Ba3MgTiWO9 (P63mc) was studied in r2SCAN meta-GGA, where its O 2p orbital occupancy per atom equals 5.1 and its VBM-referenced center of mass of the occupied O 2p partial DOS equals -2.01 eV. Within r2SCAN+rVV10, a random substitutional alloy of Ag0.25Cd0.75S (No. 186) is found to have a volume per atom of 24.4 A^3/atom. As measured, BaTi4O9 (Pmmn) has a static permittivity of 37 (microwave substrate). Within HSE06+D3, BaTi4O9 (Pmmn) is found to have an ε_s of 39.3. The (10-10) facet of Na2TiF6 (sodium fluorotitanate) (No. 150) (outermost layer F, subsurface F, from the bulk band edges) was studied in r2SCAN meta-GGA, where its conduction band minimum below the vacuum level equals 4.38 eV. Pt3Te4(0001) (R-3m)/zinc tin arsenide (110) (I-42d) was studied in r2SCAN+rVV10 (remark: this method failed a lab check: work of separation), where its interface separation energy equals 0.48 J/m2. Within SevenNet-0 (machine-learned potential), CsZn2BO3Cl2 (No. 155) is found to have a C44 of 5.94 GPa, a ν (Hill average) of 0.331, a polycrystalline longitudinal elastic wave velocity v_l of 3.816 km/s, a polycrystalline transverse sound velocity of 1.917 km/s and a Debye temperature from elastic constants of 221.9 K. ZrAgAu2 (No. 59) was studied in r2SCAN meta-GGA, where its formation energy per atom equals -0.44 eV/atom. zircon-type calcium chromate was studied in r2SCAN shifted to the HSE06 gap, where its refractive index at 589 nm (E ⊥ c) equals 2.09 and its refractive index along the c axis at 589 nm equals 2.21. Rb3VTe2Se2 (No. 42) was studied in r2SCAN+rVV10, where its hole effective mass along the b axis equals 0.61 m_e, its c-axis hole effective mass equals 1.1 m_e and its m*_h,a equals 2.9 m_e. K4InO3 (No. 2) was studied in r2SCAN meta-GGA, where its hole effective mass m_h* at 21° to the [101] axis equals 2.5 m_e, its effective hole mass along a direction tilted 26° from the normal to the b–c plane equals 10 m_e and its effective mass of holes at 16° to the ac-plane normal equals 12 m_e. Within r2SCAN meta-GGA, Y8Ge5P (I-4) is found to have a wavelength at the reflectance minimum of 410 nm and a reflectance at the dip of 37 %. Ag substituting for Zn (site 3 of 6) in MgZn6O7 (Cm) (1 in 18) was studied in DD-PBE0, where its computed max. energy gap near E_F equals 1.443 eV, its computed ε(lowest unoccupied) − ε(highest occupied) equals 1.401 eV, its total spin moment per cell equals 1 Bohr magnetons and its maximum atom-resolved spin moment equals 0.383 Bohr magnetons. Within r2SCAN meta-GGA, AuCu3-type YIn3 (No. 221) is found to have an energy liberated by reaction with solid Al of 0.00 eV per Al atom and a first-step mass gain due to Al uptake of 0.0 %. Within r2SCAN meta-GGA, RhPd15Cu4 (No. 123) is found to have an electronic DOS at the Fermi energy of 1.06 per eV per atom. Within r2SCAN meta-GGA, ScIr2Ga (No. 123) is found to have a Ga 4p orbital occupancy per atom of 2.4 and an occupied Ga 4p band centre relative to E_F of -4.17 eV. AlGa3Se3S2 (No. 8) was studied in r2SCAN meta-GGA, where its electronic density of states near the Fermi level (within about 0.4 eV) equals 0.194 states/eV per atom and its excess enthalpy over a mechanical mixture of C2/m Al4Se3S2 and C2/m Ga4Se3S2 equals -39.11 meV per atom. MgHg2Te3 (No. 44) was studied in DFT (PBEsol), where its K_0 equals 40 GPa. NiFeV4O12 (No. 5) was studied in r2SCAN+U, where its volume per atom equals 13.4 A^3/atom. Within r2SCAN+rVV10, ordered Cs0.5Rb0.5TlBr4 (No. 82) is found to have a mean Bader basin volume V_Bader of Cs of 37.4 Å³, a mean Bader basin volume V_Bader of Rb of 28.7 Å³, a mean Bader basin volume V_Bader of Tl of 22.8 Å³ and a mean Bader basin volume V_Bader of Br of 41.8 Å³. Within r2SCAN+rVV10, InGaSnOx glass (In:Ga:Sn = 61:26:13) (remark: a learned potential made the glass) is found to have a density of 6.50 g/cc. Within HSE12, MoPdNi4 (No. 216) is found to have a lowest zone-center optical phonon frequency (negative if imaginary) of -121.9 cm^-1. Within r2SCAN meta-GGA, ordered Hf0.25Zr0.75Mn2 (No. 160) is found to have an elastic constant C11 of 185 GPa, an elastic constant C12 of 24.9 GPa, an elastic constant C13 of 22.4 GPa, an elastic constant C33 of 187 GPa, an elastic constant C44 of 75.8 GPa and an elastic constant C14 of -5.0 GPa. Within derived from diffusion Monte Carlo on cohesion (with LDA's fixed nodes) and from the RPA on formation and cohesion (on r2SCAN's orbitals), cubic BAs (F-43m) is found to have a RPA underestimation of the cohesive energy of 0.27 eV/atom. Within r2SCAN+U, Na2VF6 (No. 12) is found to have a density of states effective mass for electrons of 18 m_e, a N_C (300 K) of 1.9e+21 cm⁻³, an E(next same-spin CB) − E(lowest CB) of 0.00 eV, an exchange splitting between the conduction band minima of the two spin channels of 0.74 eV, a hole mass of 13 m_e and a hole DOS effective mass of 7.0 m_e.